First-principles data

a Sc6CN2(20-1) slab [C2/m] was studied in PET-MAD, on structures that it relaxed and DFT didn't (remark: on (20−1), with the saddle 1.85 eV below the gas), where its dissociative adsorption barrier of gas-phase N2 (MLIP, on MLIP-relaxed structures) equals 0.00 eV.